Calculated properties

formula & symmetry & case & method & remark & result \\
\hline
MgHgTe2 & I-42d & Hg vacancy & r2SCAN+rVV10 with HSE06 band edges & further charges may be stable & number of unpaired electrons in the +2 charge state 0.00; number of unpaired electrons in the 0 charge state 0.00; number of unpaired electrons in the -1 charge state 1; number of unpaired electrons in the -2 charge state 0.00 \\
tetragonal Y2ZrP3 & I4/mmm & - & DFT (PBEsol) & - & enthalpy of formation -1.59 eV per atom \\
cubic perovskite AgTaO3 & - & on the lattice of KTaO3 & DFT (PBEsol) & - & computed Eg^dir 2.123 eV \\
rhombohedral SnB2TiS6 & R-3 & - & DFT (PBEsol) & doubtful: the gap is so narrow that the bands may be inverted & conduction-band effective mass 0.34 m0 \\
rhombohedral NdAlO3(10-14)/rhombohedral LaAlO3(11-20) heterojunction & - & - & r2SCAN+rVV10 with HSE06 band edges & 4f levels left out & hole barrier from NdAlO3 into LaAlO3 0.0985 eV; electron barrier from LaAlO3 into NdAlO3 0.531 eV \\
monoclinic ZrSnO4 & P2/c & - & r2SCAN meta-GGA & - & crystal density 6.21 g/cc; decomposition energy ΔEd (compound minus competing phases) 40 meV atom⁻¹; cohesion energy 6.15 eV per atom \\
NiSi2/O-terminated diamond(110) metal-semiconductor junction & - & - & r2SCAN meta-GGA & - & interface energy per unit area -2.93 J/m² \\
ZrSb & P63/mmc & 121Sb Mössbauer spectrum & r2SCAN+rVV10 & - & Sb isomer shift relative to InSb 1.63 mm/s; quadrupole coupling eQV_zz at the Sb site -1.25 mm/s; zz component of the Sb electric-field-gradient tensor in its principal axis system 2.84 ×10²¹ V/m²; Sb quadrupolar asymmetry parameter ηQ 0.00 \\
monoclinic SrNi3Sn2 & C2/m & recoil-free γ-ray resonance absorption by tin-119 & r2SCAN meta-GGA & - & mean isomer shift δ with respect to CaSnO3 or SnO2 1.73 mm/s \\
monoclinic SrNiReO6 & C2 & - & HSE06 hybrid DFT & - & max abs(m) in Ni atomic spheres 0.89 μ_B \\
trigonal BaCu2Te2 & P-3m1 & on the lattice of SrCu2Te2 & HSE06 hybrid DFT & doubtful: two programs disagree under PBEsol & computed E_gap 1.44 eV \\
rhombohedral YPt2Al & R-3m & (11-20) slab, 8.7 Å film & HSEsol & - & computed E_gap 0.00 eV \\
monoclinic Ag4Au3 & C2/m & - & r2SCAN meta-GGA & - & R at λ = 450 nm 50 %; R at λ = 550 nm 84 %; R at λ = 633 nm 90 %; R at λ = 650 nm 91 % \\
monoclinic La2ZnMnO6 & C2/m & - & HSE06 hybrid DFT & - & high-frequency dielectric constant ε∞ 5.31; refractive index (RI) 2.30; linear birefringence 0.045; electronic zero-frequency reflectivity R(0) 0.156; αe 16.6 Å³ per formula unit \\
rhombohedral BiZnO3 & R3 & - & r2SCAN meta-GGA & - & largest electro-optic tensor element rij 7.92 pm/V; maximum electro-optic figure of merit n³r 129 pm/V; maximum n³r/ε with ε along the applied field 4.45 pm/V \\
monoclinic Mn5SnO12 & C2/m & at 600 K & r2SCAN+U+rVV10 & - & frequency at 50% cumulative lattice thermal conductivity for 100 nm grains 169 1/cm; frequency at 90% cumulative lattice thermal conductivity for 100 nm grains 334 1/cm \\